Computed values

According to r2SCAN with HSE06 band edges, a Zr antisite on the Ba site (Zr_Ba) in tetragonal Zr2Ba3O7 [I4/mmm] (Wyckoff position 4e (0, 0, 0.19), at the chemical potential limit most favorable to the defect) (remark: further charges may be stable) has a formation energy with Fermi level in mid gap of -0.34 eV.
According to r2SCAN with HSE06 band edges, interstitial H (H_i) in rhombohedral InZnPS [R3m] (growth conditions most conducive to defect formation) has a formation energy with Fermi level in mid gap of 1.69 eV.
At the r2SCAN with HSE06 band edges level, interstitial H (H_i) in orthorhombic GaScSr2S5 [Cmc21] (growth conditions most conducive to defect formation) shows a formation energy with Fermi level in mid gap of 1.20 eV.
According to r2SCAN with HSE06 band edges, Ga vacancy in Zn3InGaO6 [R3m] (in the growth that favours it most) has a formation energy with Fermi level in mid gap of 4.51 eV.
According to r2SCAN+rVV10 with HSE06 band edges, F replacing Se (F_Se) in monoclinic indium(II) selenide (growth conditions most conducive to defect formation) has a formation energy with Fermi level in mid gap of 0.64 eV.
At the r2SCAN with HSE06 band edges level, an Y vacancy (V_Y) in cubic NiYSb [F-43m] (growth conditions most conducive to defect formation) shows a formation energy with Fermi level in mid gap of 2.02 eV.
At the r2SCAN with HSE06 band edges level, Ti replacing Ta (Ti_Ta) in monoclinic TaMgLaSrO6 [Pc] (growth conditions most conducive to defect formation) shows a formation energy with Fermi level in mid gap of -0.45 eV.
At the r2SCAN+rVV10 with HSE06 band edges level, La replacing Zn (La_Zn) in zinc telluride (growth conditions most conducive to defect formation) (remark: further charges may be stable) shows a formation energy with Fermi level in mid gap of 2.17 eV.
According to r2SCAN with HSE06 band edges, S on O's site in RbMoO3(IO3) [Pna21] (site 4a at 0.22 0.39 0.68, in equilibrium with the phases into which the crystal would decompose) (remark: further charges may be stable) has a formation energy with Fermi level in mid gap of 8.59 eV.
According to r2SCAN+rVV10 with HSE06 band edges, a native Ba interstitial (Ba_i) in rhombohedral Al3Ba3As5 [R-3c] (growth conditions most conducive to defect formation) (remark: further charges may be stable) has a formation energy with Fermi level in mid gap of 1.10 eV.
At the r2SCAN with HSE06 band edges level, Mg on Cu's site in Cu2MgSnSe4 [I-4] (site 2c at 0 0.5 0.25, in the growth that favours it most) shows a formation energy with Fermi level in mid gap of 0.23 eV.
According to r2SCAN with HSE06 band edges, an O vacancy (V_O) in triclinic calcium metagermanate [P-1] (2i site, fractional coordinates 0.36, 0.88, 0.62, growth regime where this defect forms most readily) (remark: further charges may be stable) has a formation energy with Fermi level in mid gap of 0.56 eV.
At the r2SCAN with HSE06 band edges level, Mg replacing Be (Mg_Be) in zinc-blende beryllium monosulfide [F-43m] (growth conditions most conducive to defect formation) shows a formation energy with Fermi level in mid gap of 0.98 eV.
According to r2SCAN with HSE06 band edges, a Zn antisite on the Be site (Zn_Be) in tetragonal ZnBeSi2P4 [I-4] (growth conditions most conducive to defect formation) has a formation energy with Fermi level in mid gap of 0.02 eV.
According to r2SCAN with HSE06 band edges, a Sn antisite on the Be site (Sn_Be) in tetragonal SnBeP2 [I-42d] (growth conditions most conducive to defect formation) (remark: further charges may be stable) has a formation energy with Fermi level in mid gap of 1.09 eV.
According to r2SCAN with HSE06 band edges, a Sb vacancy (V_Sb) in monoclinic RhSbP [P21/c] (growth conditions most conducive to defect formation) (remark: further charges may be stable) has a formation energy with Fermi level in mid gap of 2.94 eV.
At the r2SCAN with HSE06 band edges level, C replacing O (C_O) in triclinic magnesium disulfate [P-1] (2i site, fractional coordinates 0.22, 0.52, 0.86, growth regime where this defect forms most readily) shows a formation energy with Fermi level in mid gap of 4.34 eV.
At the r2SCAN with HSE06 band edges level, a Sr vacancy (V_Sr) in monoclinic InCuSrS3 [P21/m] (growth conditions most conducive to defect formation) (remark: further charges may be stable) shows a formation energy with Fermi level in mid gap of -0.15 eV.
According to r2SCAN with HSE06 band edges, a Si vacancy (V_Si) in orthorhombic zinc silicon nitride (growth conditions most conducive to defect formation) (remark: further charges may be stable) has a formation energy with Fermi level in mid gap of 7.72 eV.
According to r2SCAN with HSE06 band edges, N replacing Ge (N_Ge) in orthorhombic Ca3SrGe2 [Pmc21] (2b position, fractional coordinates 0.5, 0.15, 0.28, optimal growth conditions for forming the defect) has a formation energy with Fermi level in mid gap of 1.38 eV.
According to r2SCAN+rVV10 with HSE06 band edges, a S vacancy (V_S) in B1 barium monosulfide (growth conditions most conducive to defect formation) (remark: further charges may be stable) has a formation energy with Fermi level in mid gap of -1.22 eV.
According to r2SCAN with HSE06 band edges, Al replacing Mg (Al_Mg) in orthorhombic ZnMgS2 [Pmc21] (growth conditions most conducive to defect formation) has a formation energy with Fermi level in mid gap of -0.49 eV.
According to r2SCAN with HSE06 band edges, a Pr vacancy (V_Pr) in praseodymium indate perovskite (growth conditions most conducive to defect formation) has a formation energy with Fermi level in mid gap of 2.61 eV.
According to r2SCAN+rVV10 with HSE06 band edges, F replacing I (F_I) in monoclinic trirhenium nonaiodide [P21/m] (Wyckoff position 2e at (0.46, 0.25, 0.56), chemical potentials fixed by the host's decomposition products) has a formation energy with Fermi level in mid gap of 0.32 eV.